Calculated properties

| Crystal | Space group | Functional | Remark | Result |
|---|---|---|---|---|
| PdAg₅ | P2/m | MACE-MPA-0 (machine-learned potential) | - | unit cell volume (6 atoms) 104.9 Å³ |
| Cs₂Pb₂O₃ | I2₁3 | r²SCAN+rVV10 | - | unit cell volume (Z = 4) 730.0 Å³ |
| In4Al3GaP4As4 | P1 | PET-OMat-S (machine-learned potential) | - | unit cell volume 397.8 Å³; number of formula units Z 1 |
| Cd₂ZnS₃ | I4̄m2 | SevenNet-l3i5 (machine-learned potential) | - | unit cell volume 288.6 Å³; number of formula units Z 2 |
| BaPb₂P₂ | P3̄m1 | DFT-LDA | - | unit cell volume 145.1 Å³; number of formula units Z 1 |
| NaTlGeF6 | F-43m | DFT (PBE) | - | unit cell volume (Z = 4) 600.0 Å³ |
| KScGeO₄ | Pnma | r²SCAN+rVV10 | - | unit cell volume 432.0 Å³; number of atoms in the cell 28; volume per atom 15.43 Å³ |
| Cd₂HgS₂Se | Cm | MACE-MPA-0 (machine-learned potential) | - | unit cell volume (Z = 2) 333.8 Å³ |
| KMnO₂ | Pmma | r²SCAN+U+rVV10 | - | unit cell volume (16 atoms) 206.2 Å³; volume per atom 12.89 Å³ |
| LaAlCO | P4/nmm | r²SCAN+D4 | - | unit cell volume (Z = 2) 140.6 Å³; volume per atom 17.57 Å³ |
| HfCo₂Si | P4/mmm | DFT (PBEsol) | - | unit cell volume 50.38 Å³; number of formula units Z 1 |
| rock-salt VN | Fm-3m | r2SCAN meta-GGA | - | unit cell volume (Z = 4) 69.69 Å³ |
| LiCdInTe₂Se | P1 | MS-B86bl | doubtful: the cell isn't fully relaxed | unit cell volume 194.1 Å³; number of formula units Z 1 |
| Fe₂MoO₆ | P4₂/mnm | PBE+U | - | unit cell volume (18 atoms) 197.6 Å³ |
| Ge₃SiO₈ | R3̄ | r2SCAN meta-GGA | - | unit cell volume (hexagonal axes) 297.8 Å³; number of formula units Z 3 |
| In₃Ga₂F₉ | R3̄c | r2SCAN meta-GGA | - | unit cell volume (hexagonal axes) 1383 Å³; number of formula units Z 6 |
| Rb2ZrSF4 | Immm | r²SCAN+rVV10 | - | unit cell volume 336.2 Å³; number of formula units Z 2 |
| CoPt8 | I4/mmm | HSE06 hybrid DFT | doubtful | unit cell volume 269.1 Å³; number of atoms in the cell 18 |
| Cu₃Si | I4/mmm | WC | - | unit cell volume 92.26 Å³; number of formula units Z 2 |
| Ag2Te | Cmce | r²SCAN+rVV10 | - | unit cell volume 281.4 Å³; number of formula units Z 4 |
| Co₃Ru₂Si₅ | C2/m | r2SCAN meta-GGA | - | unit cell volume 230.3 Å³; number of formula units Z 2; volume per atom 11.51 Å³ |
| Si₂P₂Se | Cc | r2SCAN meta-GGA | - | unit cell volume (Z = 4) 419.6 Å³ |
| GaSiP | R3m | DFT (PBEsol) | - | unit cell volume (hexagonal axes) 360.9 Å³; number of formula units Z 6; volume per atom 20.05 Å³ |
| RuIr₄ | R3̄m | r2SCAN meta-GGA | - | unit cell volume (hexagonal axes, Z = 3) 211.0 Å³ |
| BaSrNiBiO6 | I-4m2 | DFT (PBEsol) | - | unit cell volume (Z = 2) 262.0 Å³ |
| Sc₄MgAgAl₂ | R3̄m | r2SCAN meta-GGA | - | unit cell volume (hexagonal axes) 489.1 Å³; number of formula units Z 3; volume per atom 20.38 Å³ |
| ScGeTe₄ | Cmc2₁ | r²SCAN+rVV10 | - | unit cell volume 713.5 Å³; number of formula units Z 4 |
| Rb₂GeBr₆ | Fm3̄m | r2SCAN meta-GGA | - | unit cell volume 1176 Å³; number of atoms in the cell 36 |
| B2 YIr | Pm3̄m | r²SCAN+D3 | - | unit cell volume (Z = 1) 39.32 Å³ |
| SiGe | P4₁22 | MS2 | - | unit cell volume 170.9 Å³; number of atoms in the cell 8 |
| Nb₄AuC₂Se | P6̄m2 | r2SCAN meta-GGA | - | unit cell volume 118.9 Å³; number of atoms in the cell 8 |
| YCmBr₆ | Pn3̄ | r²SCAN+rVV10 | - | unit cell volume 1161 Å³; number of atoms in the cell 32 |